First-principles data

Crystal, Space group, Functional, States at the Fermi level [per eV per atom]
BaPd2Si, #59, DFT (r2SCAN), 0.37